Computed values

crystal	symmetry	functional	result
NiCuAl4	P-3m1	MACE-MPA-0 (machine-learned potential)	cell volume (6 atoms) 85.63 Å³; volume per atom 14.27 Å³
YZrB<sub>4</sub>	#191	r²SCAN	conventional cell volume (6 atoms) 66.84 Å³
KSnS<sub>2</sub>	#166	r²SCAN	cell volume (hexagonal axes) 306.0 Å³; number of atoms in the cell 12
C<sub>12</sub>H<sub>19</sub>NNiSi	#2	r2SCAN+rVV10	cell volume 620.2 Å³; number of formula units Z 2; volume per atom 9.120 Å³
PtO<sub>2</sub>	#186	rev-vdW-DF2	cell volume V (6 atoms) 71.72 Å³; volume per atom 11.95 Å³
C14 ZrAl<sub>2</sub>	#194	BEEF-vdW	conventional cell volume 212.4 Å³; number of formula units Z 4; volume per atom 17.70 Å³
CuGaSiSe<sub>4</sub>	#39	PBEsol	conventional cell volume 631.8 Å³; number of atoms in the cell 28; volume per atom 22.57 Å³
Ta<sub>4</sub>Au	#87	HISS	cell volume (Z = 2) 178.3 Å³; volume per atom 17.83 Å³
LaYMg<sub>6</sub>	#166	r²SCAN	cell volume V (hexagonal axes, 24 atoms) 609.4 Å³
Mo<sub>2</sub>CH	#166	r²SCAN	unit cell volume (hexagonal axes) 113.6 Å³; number of atoms in the cell 12
Na5Ge2	R-3m	r2SCAN+rVV10	conventional cell volume (hexagonal axes, 21 atoms) 481.9 Å³
NiAl	#62	PBEsol	unit cell volume (8 atoms) 95.50 Å³; volume per atom 11.94 Å³
Hf<sub>2</sub>Ta<sub>3</sub>Si<sub>4</sub>	#14	PET-MAD-S 1.6 (machine-learned potential)	unit cell volume 291.5 Å³; number of formula units Z 2; volume per atom 16.19 Å³
Dy<sub>2</sub>AsSe	#59	r2SCAN+rVV10	unit cell volume 190.0 Å³; number of atoms in the cell 8; volume per atom 23.75 Å³
tantalum tungsten rhenium sulfide TaW2ReS8	P2/m	rev-vdW-DF2	conventional cell volume 215.6 Å³; number of formula units Z 1
Mg3ZnO4	Cmmm	RPBE+D3	volume of the unit cell 155.8 Å³; number of atoms in the cell 16
K<sub>2</sub>ZnSe<sub>2</sub>	#72	HSE06	volume of the conventional unit cell 598.1 Å³; number of formula units Z 4
BiPO<sub>4</sub>	#63	PET-OMAD-S (machine-learned potential)	unit cell volume 320.3 Å³; number of formula units Z 4
Sr<sub>23</sub>Ca<sub>8</sub>YO<sub>32</sub>	#123	r2SCAN0	cell volume 1027 Å³; number of atoms in the cell 64
Cs<sub>3</sub>Bi<sub>2</sub>I<sub>6</sub>Cl<sub>3</sub>	#164	rev-vdW-DF2	conventional cell volume 586.9 Å³; number of atoms in the cell 14; volume per atom 41.92 Å³
Na<sub>2</sub>HgSiO<sub>4</sub>	#20	PBEsol	volume of the unit cell (Z = 4) 465.3 Å³
CoGe	#62	PBEsol	cell volume (Z = 4) 101.4 Å³
Sr4In2PN	Amm2	PBE	cell volume (16 atoms) 488.2 Å³; volume per atom 30.51 Å³
K2NaHfOF5	I4mm	PBEsol	cell volume (Z = 2) 312.8 Å³
Pb2IrRhN2	Pmmm	PET-OMat-S (machine-learned potential)	unit cell volume (Z = 1) 114.2 Å³; volume per atom 19.03 Å³
Rb<sub>6</sub>OTe<sub>2</sub>	#164	vdW-DF3-opt2	unit-cell volume 325.0 Å³; number of atoms in the cell 9
GaBN<sub>2</sub>	#25	LDA	unit cell volume (Z = 2) 87.13 Å³
In<sub>3</sub>GaNPAs<sub>2</sub>	#8	PET-OMAD-S+D3(BJ) (machine-learned potential)	unit-cell volume (Z = 2) 348.7 Å³
Ag2HgSiO4	Fmm2	r²SCAN	cell volume V (Z = 4) 459.8 Å³
MoSbAs	#36	PET-MAD-S 1.6 (machine-learned potential)	unit cell volume 235.1 Å³; number of formula units Z 4
CsKNa<sub>2</sub>Se<sub>2</sub>	#11	PBEsol	unit cell volume 368.4 Å³; number of formula units Z 2
CoRuO4	I41md	r²SCAN	conventional cell volume 227.5 Å³; number of formula units Z 4; volume per atom 9.480 Å³